DFT results

Formula & Symmetry & Method & Result \\
\hline
yttrium molybdenum fluoride YMo$_{2}$F$_{11}$ & Ibam, orthorhombic & r2SCAN+U & m$_{e}$*[010] 1.8 m0; electron effective mass m$_{e}$* along the a direction 2.8 m0; effective mass of electrons along the crystallographic c axis 15 m0 \\
MgSb$_{2}$O$_{10}$P$_{2}$ & P1, triclinic & r2SCAN & electron effective mass m$_{e}$* at 8° from c 0.37 m0; m$_{e}$* at 14° from the (010) plane normal 0.81 m0; electron effective mass m$_{e}$* at 17° from a 2.1 m0 \\
HgAlF5 & Immm & r2SCAN & electron effective mass m$_{e}$* along the a direction 0.59 m0; effective mass of electrons along the crystallographic c axis 0.60 m0; m$_{e}$*[010] 0.66 m0 \\
ordered Hg$_{0.5}$Zn$_{0.5}$O & R$\bar{3}$m, rhombohedral & r2SCAN & m$_{n}$* parallel to the (001) plane 0.52 m0; effective mass of electrons along the crystallographic c axis 0.23 m0 \\
Ag$_{3}$AsSe$_{4}$ & Pmn2$_{1}$, orthorhombic & r2SCAN+rVV10 & electron effective mass m$_{e}$* along the a direction 0.14 m0; m$_{e}$*[010] 0.17 m0; effective mass of electrons along the crystallographic c axis 0.17 m0 \\
calcium manganese nitride Ca$_{2}$MnN$_{3}$ & C2/c, monoclinic & r2SCAN & m$_{e}$*[010] 1.2 m0; electron effective mass at 11° from the normal to the ab plane 1.4 m0; electron effective mass m$_{e}$* at 11° from a 3.0 m0 \\
strontium copper silver phosphide Sr$_{2}$CuAgP$_{2}$ & P$\bar{6}$m2, hexagonal & r2SCAN & m$_{n}$* parallel to the (001) plane 0.55 m0; effective mass of electrons along the crystallographic c axis 3.3 m0 \\
Ba$_{6}$TeSe$_{3}$S$_{2}$ & C2/m, monoclinic & r2SCAN+rVV10 & m$_{n}$* at 3° to the bc-plane normal 0.45 m0; electron effective mass perpendicular to that direction 0.41 m0 \\
rubidium calcium neodymium chloride RbCaNdCl$_{6}$ & P$\bar{3}$1c, trigonal & r2SCAN+rVV10 & m$_{n}$* parallel to the (001) plane 5.0 m0; effective mass of electrons along the crystallographic c axis 18 m0 \\
FePtGaO6 & P-31c & r2SCAN+U & m$_{n}$* parallel to the (001) plane 1.8 m0; effective mass of electrons along the crystallographic c axis 8.1 m0 \\
Ni$_{2}$K$_{3}$SbO$_{6}$ & C2/m, monoclinic & r2SCAN+U & electron effective mass at 4° from the normal to the ab plane 0.50 m0; electron effective mass perpendicular to that direction 0.40 m0 \\
NiW$_{3}$P$_{6}$O$_{24}$ & P1, triclinic & r2SCAN+U & electron effective mass m$_{e}$* at 3° from c 3.1 m0; m$_{e}$* at 4° from b 4.6 m0; m$_{n}$* at 2° to the bc-plane normal 18 m0 \\
lithium osmium oxide Li$_{6}$OsO$_{6}$ & R$\bar{3}$, rhombohedral & r2SCAN & m$_{n}$* parallel to the (001) plane 4.8 m0; effective mass of electrons along the crystallographic c axis 4.5 m0 \\
MnMgBi$_{2}$S$_{4}$Br$_{2}$ & C2/m, monoclinic & r2SCAN & m$_{e}$*[010] 0.23 m0; effective mass of electrons along the crystallographic c axis 0.77 m0; electron effective mass m$_{e}$* along the a direction 2.8 m0 \\
Ba2TmCu3O6 & P4/mmm & r2SCAN & m$_{n}$* parallel to the (001) plane 0.68 m0; effective mass of electrons along the crystallographic c axis 27 m0 \\
K2GaI3 & Immm & r2SCAN+rVV10 & m$_{e}$*[010] 0.15 m0; electron effective mass m$_{e}$* along the a direction 2.4 m0; effective mass of electrons along the crystallographic c axis 16 m0 \\
TlYSnBr6 & P-31c & r2SCAN+rVV10 & m$_{n}$* parallel to the (001) plane 1.9 m0; effective mass of electrons along the crystallographic c axis 1.5 m0 \\
Rb2Tl2SnCl6 & C2/m & r2SCAN+rVV10 & m$_{e}$*[010] 0.48 m0; electron effective mass at 10° from the normal to the ab plane 0.49 m0; electron effective mass m$_{e}$* at 10° from a 2.0 m0 \\
VSrSeO$_{6}$ & P$\bar{3}$1c, trigonal & r2SCAN & m$_{n}$* parallel to the (001) plane 5.5 m0; effective mass of electrons along the crystallographic c axis 44 m0 \\
RhSbP & P2$_{1}$/c, monoclinic & r2SCAN & electron effective mass m$_{e}$* at 20° from c 0.40 m0; m$_{e}$*[010] 0.83 m0; m$_{n}$* at 20° to the bc-plane normal 1.5 m0 \\
AuCrSnS3 & Cmcm & r2SCAN & electron effective mass m$_{e}$* along the a direction 0.64 m0; m$_{e}$*[010] 0.78 m0; effective mass of electrons along the crystallographic c axis 6.2 m0 \\
lithium barium plutonium oxide LiBa$_{3}$Pu$_{2}$O$_{9}$ & Cm, monoclinic & r2SCAN & electron effective mass at 3° from the normal to the ab plane 12 m0; electron effective mass m$_{e}$* at 3° from a 19 m0; m$_{e}$*[010] 41 m0 \\
C$_{16}$H$_{20}$ClNO$_{2}$ & P$\bar{1}$, triclinic & r2SCAN+rVV10 & electron effective mass m$_{e}$* along the a direction 3.1 m0; electron effective mass m$_{e}$* at 12° from c 14 m0 \\
hafnium nickel arsenide Hf$_{3}$Ni$_{4}$As$_{4}$ & I$\bar{4}$2m, tetragonal & r2SCAN & m$_{n}$* parallel to the (001) plane 0.44 m0; effective mass of electrons along the crystallographic c axis 2.2 m0 \\
Li$_{6}$NBr$_{3}$ & P2$_{1}$/c, monoclinic & r2SCAN & electron effective mass m$_{e}$* at 13° from a 0.40 m0; electron effective mass perpendicular to that direction 0.37 m0 \\
lead cadmium manganese fluoride PbCdMnF$_{6}$ & P$\bar{3}$1c, trigonal & r2SCAN+U & m$_{n}$* parallel to the (001) plane 0.64 m0; effective mass of electrons along the crystallographic c axis 0.78 m0 \\
W$_{6}$PCl$_{17}$ & C2, monoclinic & r2SCAN+U+rVV10 & electron effective mass at 4° from the normal to the ab plane 26 m0; electron effective mass m$_{e}$* at 4° from a 44 m0 \\
C$_{15}$H$_{18}$O$_{7}$ & P2$_{1}$, monoclinic & r2SCAN+rVV10 & m$_{e}$*[010] 9.1 m0 \\
copper zinc aluminum telluride CuZn$_{2}$AlTe$_{4}$ & I$\bar{4}$2m, tetragonal & r2SCAN+rVV10 & m$_{n}$* parallel to the (001) plane 0.14 m0; effective mass of electrons along the crystallographic c axis 0.15 m0 \\
CaSO4 & Pmn21 & r2SCAN & effective mass of electrons along the crystallographic c axis 0.50 m0; m$_{e}$*[010] 0.51 m0; electron effective mass m$_{e}$* along the a direction 0.54 m0 \\
Cd4BeS5 & I-4 & r2SCAN & m$_{n}$* parallel to the (001) plane 0.21 m0; effective mass of electrons along the crystallographic c axis 0.20 m0 \\
cesium rubidium palladium sulfide CsRbPdS$_{2}$ & Imm2, orthorhombic & r2SCAN+rVV10 & electron effective mass m$_{e}$* along the a direction 0.75 m0; m$_{e}$*[010] 1.3 m0; effective mass of electrons along the crystallographic c axis 8.1 m0 \\